Q: What does r²SCAN+U give for Na2Mn2Cl3F3 in R32?
A: The magnetic moment per formula unit is 0.00 μB.

Task: estimate the r2SCAN result for ZnBi$_{4}$O$_{9}$ in No. 13.
Answer: net magnetic moment 0.00 μB per formula unit